Simulation summary

Calculations on ScCuCd2 (space group I4/mmm) with r2SCAN yield a 300 K resistivity of 8-nm-wide square nanowires from r2SCAN, corrected for spin-orbit interaction where applicable of 30.3 μΩ cm, a Drude relaxation time at room temperature (r2SCAN, with any spin-orbit correction) of 7.7 fs, a phonon-limited resistivity at 77 K from the Ziman formula (r2SCAN, including any spin-orbit correction) of 5.11 μΩ cm, a plasma energy ħω_p calculated with r2SCAN, including any SOC shift of 5.02 eV, a temperature coefficient of resistivity (TCR) due to electron-phonon scattering at room temperature of 0.347 % per K and a ρ_max/ρ_min over directions (r2SCAN, SOC-corrected where applicable) of 1.28.

With r2SCAN, we obtain for RbNiGa₄As₂ (space group #166) (spin-orbit: if heavy) a 300 K resistivity of 8-nm-wide square nanowires from r2SCAN, corrected for spin-orbit interaction where applicable of 29.6 μΩ cm.